{"compound": "Be2 Cu1 H6", "space_group": "C222", "method": "PET-MAD-S 1.6 (machine-learned potential)", "volume of the conventional unit cell (Z = 2) [Å³]": 145.4, "volume per atom [Å³]": 8.076}
{"compound": "sodium lanthanum titanate (NaLaTi₂O₆)", "space_group": "R3", "method": "DFT-r2SCAN", "cell volume V (hexagonal axes) [Å³]": 348.2, "number of atoms in the cell": 30}
{"compound": "Cu3Zn2S5", "space_group": "I4/mmm", "method": "SevenNet-l3i5 (machine-learned potential)", "volume of the unit cell [Å³]": 311.1, "number of formula units Z": 2, "volume per atom [Å³]": 15.55}
{"compound": "Co1 Fe3 Pt2", "space_group": "P4/mmm", "method": "DFT-r2SCAN", "cell volume (Z = 1) [Å³]": 78.75}
{"compound": "Ni3 Pd1 Pt1 Zr1", "space_group": "Cc", "method": "DFT-PBEsol", "volume of the conventional unit cell [Å³]": 320.5, "number of formula units Z": 4}
{"compound": "yttrium disilicide (YSi₂)", "space_group": "Cmcm", "method": "MACE-MPA-0 (machine-learned potential)", "volume of the unit cell (Z = 4) [Å³]": 237.6, "volume per atom [Å³]": 19.80}
{"compound": "Pb3S2Se", "space_group": "Immm", "method": "MS1", "unit cell volume (12 atoms) [Å³]": 330.8}
{"compound": "Be2 O5 Y2", "space_group": "P1̄", "method": "DFT-r2SCAN", "conventional cell volume [Å³]": 224.8, "number of atoms in the cell": 18}
{"compound": "In2Ru", "space_group": "P4/mmm", "method": "SevenNet-0 (machine-learned potential)", "unit cell volume [Å³]": 65.64, "number of formula units Z": 1}
{"compound": "Hf2 Sc1 Zr1", "space_group": "Imm2", "method": "DFT-r2SCAN", "cell volume V (8 atoms) [Å³]": 183.7, "volume per atom [Å³]": 22.96}
{"compound": "Zr2Ni4AlSb", "space_group": "P-3m1", "method": "DFT-r2SCAN", "unit cell volume (8 atoms) [Å³]": 121.4}
{"compound": "S3 Te2 Zn5", "space_group": "C2", "method": "MACE-MPA-0 (machine-learned potential)", "unit-cell volume [Å³]": 471.6, "number of formula units Z": 2, "volume per atom [Å³]": 23.58}
{"compound": "Ag3SI", "space_group": "R3", "method": "DFT-r2SCAN", "unit-cell volume (hexagonal axes) [Å³]": 354.4, "number of atoms in the cell": 15}
{"compound": "Cu3 Nb1", "space_group": "Fm3̄m", "method": "PET-OMAD-S (machine-learned potential)", "unit cell volume [Å³]": 207.5, "number of formula units Z": 4}
{"compound": "Ce3 Ge1 Se8 Tl3", "space_group": "R3̄m", "method": "r2SCAN+rVV10", "unit-cell volume (hexagonal axes) [Å³]": 1389, "number of formula units Z": 3}
{"compound": "SrCuZn2Sn", "space_group": "Imm2", "method": "DFT-r2SCAN", "unit cell volume [Å³]": 209.7, "number of atoms in the cell": 10}
{"compound": "platinum (Pt)", "space_group": "Fm3̄m", "method": "DFT-r2SCAN", "conventional cell volume [Å³]": 61.32, "number of atoms in the cell": 4, "volume per atom [Å³]": 15.33}
{"compound": "Au1 Ba1 Ge2 Pt1", "space_group": "I4̄m2", "method": "DFT-PBEsol", "volume of the unit cell [Å³]": 217.3, "number of formula units Z": 2}
{"compound": "C2 Hf3 Sn2 Zr1", "space_group": "P3m1", "method": "DFT-PBEsol", "cell volume [Å³]": 136.9, "number of atoms in the cell": 8, "volume per atom [Å³]": 17.11}
{"compound": "Mg3AlSi8", "space_group": "R-3m", "method": "DFT-r2SCAN", "conventional cell volume (hexagonal axes) [Å³]": 674.6, "number of formula units Z": 3}
{"compound": "antiperovskite Tb₃AlC", "method": "DFT-r2SCAN", "unit cell volume (Z = 1) [Å³]": 117.9, "volume per atom [Å³]": 23.58}
{"compound": "Fe4 Tc1", "space_group": "Fmmm", "method": "DFT-r2SCAN", "unit-cell volume (Z = 4) [Å³]": 247.6}
{"compound": "Ag2 Ca1 Te2", "space_group": "P3̄m1", "method": "r2SCAN+rVV10", "volume of the unit cell [Å³]": 135.2, "number of atoms in the cell": 5}
{"compound": "cubic germanium telluride", "method": "rVV10", "cell volume (Z = 4) [Å³]": 226.3}